Calculated properties

Within MACE-MPA-0+D3(BJ) (machine-learned potential), indium aluminum nitride (InAl$_{4}$N$_{5}$) (C2/m, no. 12) is found to have a unit cell volume of 181.6 Å³ and a number of atoms in the cell of 20.
Within r2SCAN, intermetallic MnIrAl$_{2}$ (I4/mmm, no. 139) is found to have a unit cell volume (Z = 2) of 109.4 Å³.
intermetallic TiV$_{4}$Mo$_{3}$ (P4/mmm, no. 123) was studied in r2SCAN, where its unit cell volume (Z = 1) equals 116.2 Å³ and its volume per atom equals 14.53 Å³.
Within HSE06, Mg4ZnHgO6 (C2/m) is found to have a unit cell volume of 247.3 Å³ and a number of formula units Z of 2.
Within PBEsol, scandium bismuth antimonide (Sc$_{4}$Bi$_{3}$Sb) (Pm$\bar{3}$m, no. 221) is found to have a unit cell volume (Z = 1) of 206.4 Å³.
NaBiTi2O6 (P4mm) was studied in r²SCAN+D3(BJ)-ATM, where its unit cell volume (10 atoms) equals 123.6 Å³ and its volume per atom equals 12.36 Å³.
Mg2AgPd3Zn2 (Fmmm) was studied in PET-OMat-S (machine-learned potential), where its unit cell volume equals 499.7 Å³, its number of atoms in the cell equals 32 and its volume per atom equals 15.62 Å³.
Within r2SCAN, intermetallic BaPt$_{3}$ (R$\bar{3}$m, no. 166) is found to have a unit cell volume (hexagonal axes, 12 atoms) of 295.4 Å³ and a volume per atom of 24.62 Å³.
InOHF$_{2}$ (Cc, no. 9) was studied in r²SCAN+rVV10, where its unit cell volume equals 221.8 Å³, its number of formula units Z equals 4 and its volume per atom equals 11.09 Å³.
bismuth gallium selenide (Bi$_{3}$GaSe$_{6}$) (R3m, no. 160) was studied in r²SCAN+D3(BJ), where its unit cell volume (hexagonal axes) equals 811.7 Å³ and its number of atoms in the cell equals 30.
zirconium zinc nitride (Zr$_{2}$ZnN) (R$\bar{3}$m, no. 166) was studied in PBEsol, where its unit cell volume (hexagonal axes, 12 atoms) equals 188.5 Å³ and its volume per atom equals 15.71 Å³.
aluminum niobium fluoride (AlNbF$_{8}$) (P$\bar{1}$, no. 2) was studied in optB86b-vdW, where its unit cell volume equals 267.0 Å³, its number of atoms in the cell equals 20 and its volume per atom equals 13.35 Å³.
Hf3ZrS5Se3 (Pm) was studied in PBE+D3(BJ), where its unit cell volume (12 atoms) equals 271.2 Å³.
manganese tin oxide (MnSn$_{2}$O$_{6}$) (Pbcn, no. 60) was studied in r2SCAN, where its unit cell volume (36 atoms) equals 392.4 Å³.
Within r2SCAN, Sn$_{3}$TiS$_{4}$Se$_{4}$ (C2/m, no. 12) is found to have a unit cell volume (24 atoms) of 591.7 Å³.
Within MACE-MPA-0 (machine-learned potential), CsInNb2O7 (P4/mmm) is found to have a unit cell volume (11 atoms) of 180.1 Å³.
Within SevenNet-0 (machine-learned potential), intermetallic LaPd$_{4}$Al$_{3}$ (C2/m, no. 12) is found to have a unit cell volume of 288.7 Å³, a number of formula units Z of 2 and a volume per atom of 18.04 Å³.
Within MACE-MPA-0 (machine-learned potential), NbTaSr$_{2}$N$_{2}$O$_{4}$ (P4bm, no. 100) is found to have a unit cell volume of 272.7 Å³ and a number of formula units Z of 2.
CuAgHgSiSe2Te2 (Aem2) was studied in PBEsol, where its unit cell volume (32 atoms) equals 836.8 Å³ and its volume per atom equals 26.15 Å³.
PdPBr$_{3}$ (C2/m, no. 12) was studied in r²SCAN+rVV10, where its unit cell volume (20 atoms) equals 595.4 Å³.
barium cobalt vanadium oxide (BaCo$_{2}$V$_{2}$O$_{8}$) (I4$_{1}$/acd, no. 142) was studied in r²SCAN+U, where its unit cell volume equals 1307 Å³ and its number of formula units Z equals 8.
Mg6BiSbN (F-43m) was studied in HSE06, where its unit cell volume (Z = 4) equals 715.7 Å³ and its volume per atom equals 19.88 Å³.
Within r²SCAN+rVV10, LiYTiO4 (P-421m) is found to have a unit cell volume of 316.7 Å³, a number of formula units Z of 4 and a volume per atom of 11.31 Å³.
Within PET-OMAD-S (machine-learned potential), wurtzite BeO (P6$_{3}$mc, no. 186) is found to have a unit cell volume of 27.51 Å³, a number of formula units Z of 2 and a volume per atom of 6.877 Å³.
Ge$_{2}$ICl$_{3}$ (Cm, no. 8) was studied in r2SCAN, where its unit cell volume equals 432.1 Å³ and its number of atoms in the cell equals 12.
Within r²SCAN+rVV10, V$_{2}$CO (P4/mmm, no. 123) (remark: not the ground state; doubtful) is found to have a unit cell volume of 37.68 Å³, a number of formula units Z of 1 and a volume per atom of 9.420 Å³.
intermetallic Sc$_{4}$PdNi$_{2}$Cu (R$\bar{3}$m, no. 166) was studied in PBEsol, where its unit cell volume (hexagonal axes) equals 386.7 Å³ and its number of atoms in the cell equals 24.
barium lead niobium oxide (Ba$_{3}$Pb$_{2}$Nb$_{4}$O$_{15}$) (P3m1, no. 156) was studied in SevenNet-0+D3(BJ) (machine-learned potential), where its unit cell volume equals 344.3 Å³, its number of atoms in the cell equals 24 and its volume per atom equals 14.35 Å³.
Within r2SCAN, strontium palladium arsenide (Sr$_{2}$Pd$_{4}$As$_{3}$) (I$\bar{4}$m2, no. 119) is found to have a unit cell volume of 375.4 Å³ and a number of atoms in the cell of 18.
InO$_{2}$H (P2$_{1}$3, no. 198) was studied in r2SCAN, where its unit cell volume equals 152.5 Å³ and its number of atoms in the cell equals 16.
lutetium iron telluride (LuFeTe$_{3}$) (Pm$\bar{3}$m, no. 221) was studied in PET-OMat-S (machine-learned potential), where its unit cell volume (Z = 1) equals 136.4 Å³.
Within r²SCAN+rVV10, magnesium zirconium fluoride (MgZrF$_{6}$) (P4$_{2}$/m, no. 84) is found to have a unit cell volume (16 atoms) of 174.9 Å³ and a volume per atom of 10.93 Å³.